Cd₃Si₈C₈ (No. 156), wavelength: 450, thickness: 10 | PBEsol, from the optical spectrum | intraband plasma frequency: 2.76 eV
PdTe (No. 225), wavelength: 633, thickness: 10 | PBEsol, from the optical spectrum | intraband plasma frequency: 8.65 eV
TlY2O2 (I4/mmm) | r2SCAN, from the optical spectrum | intraband plasma frequency: 4.44 eV
Sr₄Au₃ (No. 220) | r2SCAN, from the optical spectrum | intraband plasma frequency: 3.01 eV
CaPt₂ (No. 194) | r2SCAN, from the optical spectrum | intraband plasma frequency: 3.10 eV
AlI₅ (No. 193) | r2SCAN, from the optical spectrum | intraband plasma frequency: 3.05 eV
SrI₂F (No. 129) | r2SCAN, from the optical spectrum | intraband plasma frequency: 4.30 eV
K₂Cu₃S₃ (No. 193) | r2SCAN, from the optical spectrum | intraband plasma frequency: 2.97 eV
Sc2OCl2 (R-3m) | r2SCAN+rVV10, from the optical spectrum | intraband plasma frequency: 0.85 eV
KPd2Cd2 (I4/mmm), wavelength: 633, thickness: 10 | r2SCAN, from the optical spectrum | intraband plasma frequency: 4.98 eV
RaInSn₄ (No. 191) | r2SCAN+rVV10, from the optical spectrum | intraband plasma frequency: 6.42 eV
MgHgCd (No. 107) | r2SCAN, from the optical spectrum | intraband plasma frequency: 8.33 eV
ThSbTe (No. 71), wavelength: 633, thickness: 10 | PBE, from the optical spectrum | intraband plasma frequency: 1.59 eV
SrCo₂P₂ (No. 139), wavelength: 633, thickness: 10 | PBEsol, from the optical spectrum | intraband plasma frequency: 4.18 eV
AgIrO₃ (No. 63) | r2SCAN, from the optical spectrum | intraband plasma frequency: 1.36 eV
HgTaS2 (R-3m) | r2SCAN+rVV10, from the optical spectrum | intraband plasma frequency: 3.99 eV